With PBEsol, we obtain for Hf₂PdPt₃ (space group P4mm, No. 99) a lowest ω_opt(Γ) (< 0 if imaginary) of 70.08 cm-1. With PET-OMAD-S (machine-learned potential), we obtain for LiScTe₂ (space group P3̄m1, No. 164) a lowest ω_opt(Γ) (< 0 if imaginary) of 96.42 cm-1. Calculations on MgAl₂Se₄ (space group I4̄2m, No. 121) with PBEsol yield a lowest ω_opt(Γ) (< 0 if imaginary) of 85.18 cm-1, a mean high-frequency relative permittivity of 5.754, an orientationally averaged refractive index in the long-wavelength limit of 2.399 and an optical anisotropy Δn (n_e − n_o) of -0.088. With r²SCAN, we obtain for W₂MoRu (space group Fm3̄m, No. 225) (on the lattice of Nb2MoRu) a lowest ω_opt(Γ) (< 0 if imaginary) of -91.98 cm-1. With PBEsol, we obtain for BeZn₃Se₄ (space group P4̄m2, No. 115) a lowest ω_opt(Γ) (< 0 if imaginary) of 60.97 cm-1, a mean high-frequency relative permittivity of 7.031, an orientationally averaged refractive index in the long-wavelength limit of 2.652 and an optical anisotropy Δn (n_e − n_o) of 0.007. With HSE06, we obtain for cadmium(II) selenide (space group P4₂/mnm, No. 136) (+3.6% shear strain between [110] and [001]) a lowest ω_opt(Γ) (< 0 if imaginary) of 17.48 cm-1. With r²SCAN, we obtain for HfPd2 (space group Immm) (on the lattice of TaPd2) a lowest ω_opt(Γ) (< 0 if imaginary) of 125.5 cm-1, a dimensionless electron–phonon coupling λ_el-ph of 0.329 and an electron mean free path at 300 K of 10.13 nm. With PBEsol, we obtain for PdPtH₆ (space group R3̄, No. 148) (-1.6% biaxial strain in the (10-10) plane) a lowest ω_opt(Γ) (< 0 if imaginary) of 102.8 cm-1.